DFT results

Formula, Space group, Case, Theory, Remark, Result, expt.
monoclinic GaSnF₄, C2/m, electrons, r²SCAN with spin–orbit coupling, -, Seebeck coefficient at 600 K (doping 1e+18 per cm³) -661 μV/K; Seebeck coefficient at 600 K (doping 1e+19 per cm³) -463 μV/K; Seebeck coefficient at 600 K (doping 1e+20 per cm³) -271 μV/K; Seebeck coefficient at 600 K (doping 1e+21 per cm³) -106 μV/K, -
rhombohedral HfSnPtSe₆, R3, -2.4% (0001) biaxial strain, rVV10, -, lowest optical phonon at the zone centre (negative if imaginary) -37.73 cm⁻¹, -
monoclinic LiBa₂GaS₄, P2₁/m, at T = 300 K, r²SCAN+rVV10, -, lattice thermal conductivity 0.98 W/(m K); isotopically pure lattice thermal conductivity 0.99 W/(m K); lattice thermal conductivity in 100 nm grains 0.83 W/(m K); lattice thermal diffusivity 0.63 mm²/s; isochoric heat capacity 1.54 MJ/(m³ K); heat capacity weighted anharmonic linewidth percent of frequency 5.1, -
orthorhombic Na₂S₅, Pnma, -, r²SCAN, -, vibrational free energy (50 K) 36 meV/atom; vibrational free energy (100 K) 32 meV/atom; vibrational free energy (200 K) 13 meV/atom; vibrational free energy (298 K) -16 meV/atom; vibrational free energy (600 K) -147 meV/atom; vibrational free energy (1000 K) -379 meV/atom, -
monoclinic La₂NiGa, P2₁/m, -, r²SCAN, -, "electrons per atom (filled shells, La 5d) 2.3; band centre from the Fermi level (filled shells, La 5d) -1.58 eV; electrons per atom (filled shells, La 4f) 0.2; band centre from the Fermi level (filled shells, La 4f) -1.27 eV; electrons per atom (filled shells, Ni 3d) 8.8; band centre from the Fermi level (filled shells, Ni 3d) -1.92 eV", -
monoclinic AgSn₂As₃, Cc, -, r²SCAN+rVV10, -, mean phonon frequency (Ag) 91 cm-1; mean phonon frequency (Sn) 128 cm-1; mean phonon frequency (As) 164 cm-1, -
CrHfPt6, P4/mmm, -, PBEsol+SOC, -, magnetic moment 0.35 μB/atom, -
tetragonal Mg₅Rh₄Cu, P4/mmm, -, r²SCAN, -, absorption of a small sphere in water (400 to 700 nm) 24 μm²/μm³; absorption of a small sphere in water (700 to 1350 nm) 4.9 μm²/μm³, -
tetragonal ordered Rb₀.₅K₀.₅HCl₂, I422, -, r²SCAN shifted to the HSE06 gap, -, refractive index at long wavelengths 1.61; electronic permittivity 2.58; refractive index at 589 nm 1.62; birefringence at long wavelengths 0.109; birefringence at 589 nm 0.117; Abbe number 47, -
orthorhombic MgPdRh₂O₆, Cmmm, -, r²SCAN, -, mean spins with what they induce (Rh) 0.82 μB, -
monoclinic In₄BAs₃Sb₂, Cm, -, HSEsol+SOC, -, calculated smallest direct gap 0.278 eV, -
tetragonal NaSr₂La₅Zn₁₆Al₈, P4/mmm, -, r²SCAN+rVV10, -, formation energy -0.40 eV/atom, -
monoclinic K₄AuBr₂Cl, P2/m, same cell size and shape as Rb₄AuBr₂Cl, RS-DDH, -, calculated smallest direct gap 5.264 eV, -
C5H2BrI2N, Pnma, -, r²SCAN+rVV10, -, calculated least direct gap 3.05 eV; calculated band gap with spin-orbit coupling 2.99 eV, -
orthorhombic C₇H₈ClNOZn, P2₁2₁2₁, -, r²SCAN+rVV10 shifted to the HSE06 gap, -, onset of direct absorption at 1 per μm 4.79 eV; calculated onset above band gap 0.24 eV; onset of direct absorption at 10 per μm 4.93 eV; direct absorption at 589 nm 0.00 per μm; efficiency of an ideal solar cell 0.5 μm thick by direct absorption 0.0 %, -
tetragonal La₂RuIr₃Ga₄, P4̄m2, -, r²SCAN, -, reflectance (450 nm) 55 %; reflectance (550 nm) 57 %; reflectance (633 nm) 57 %; reflectance (650 nm) 58 %, -
Nd4MnOSe6, P63mc, -, r²SCAN, 4f levels left out; 4f moments left out, gap slope with pressure -38.8 meV/GPa; calculated gap slope with log volume 2.78 eV; calculated least direct gap slope with log volume 2.21 eV; log moment slope with log volume 0.13; hydrostatic bulk modulus 71.6 GPa, -
hexagonal GdMgIn, P6̄2m, -, r²SCAN, -, formation energy -0.49 eV/atom, -
tetragonal LiAlO₂, I4₁/amd, -, r²SCAN, -, magnetic moment 0.00 μB/atom, -
monoclinic Rh₃PtGa, C2/c, -, r²SCAN, -, field gradient Vzz (Ga) -1.77 ×10²¹ V/m²; field gradient's asymmetry (Ga) 0.76; quadrupole coupling size (Ga) 7.32 MHz; highest NQR line (Ga) 4.00 MHz, -
hexagonal ZrWNi₆, P6̄m2, -, r²SCAN, -, shear modulus 95 GPa; Young's modulus 250 GPa, -
orthorhombic ordered Rb₀.₅Li₀.₅PmSe₂, Cmcm, -, HSE, 4f levels left out, calculated band gap 2.19 eV, -
orthorhombic HgCdSBr, Cmmm, -, optB86b-vdW, -, lattice constant a 9.485 Å; lattice constant b 16.636 Å; lattice constant c 5.500 Å, -
orthorhombic ScCu₅Ga₇, Imm2, -, r²SCAN, -, states at the Fermi level 0.24 per eV per atom, -
cubic AlF₃, Im3̄, -, r²SCAN, -, electron effective mass 0.56 m_e, -
hexagonal NdPdP, P6₃/mmc, -, r²SCAN, -, elastic constant (C11) 214 GPa; elastic constant (C12) 99.0 GPa; elastic constant (C13) 74.7 GPa; elastic constant (C33) 151 GPa; elastic constant (C44) 46.8 GPa, -
cubic MgVFe₄, F4̄3m, same cell size and shape as MgTiFe₄, GGA-PBEsol, doubtful, magnetic moment 0.93 μB/atom, -
trigonal As₂O₃, P31c, under an applied pressure of 10 GPa, BLYP, -, calculated smallest direct gap 2.470 eV, "As2O3 (monoclinic, P21/c) at ambient pressure: band gap = 4.0 eV"
cubic Sm₃Au₃Bi₄, I4̄3d, "point defect Auᵢ, in the growth environment that most promotes this defect", r²SCAN+rVV10 with HSE06 band edges, -, formation energy with Fermi level in mid gap 0.61 eV, -
cubic Nb₆MnIn, Pm3̄, -, r²SCAN, -, elastic constant (C11) 304 GPa; elastic constant (C12) 84.5 GPa; elastic constant (C44) 71.4 GPa, -
GaAl3As4, P-4m2, -, GW (G₀W₀@HSE06), -, calculated smallest direct gap 2.186 eV, "Ga0.25Al0.75As (alloy, F-43m): smallest direct gap = 2.42 eV (300 K, Schottky barrier photoresponse)"
tetragonal Cd₅Ga₂Se₈, I4̄m2, -, r²SCAN+rVV10, -, hole mass (in the ab plane) 0.92 m_e; hole mass (along c) 0.91 m_e, -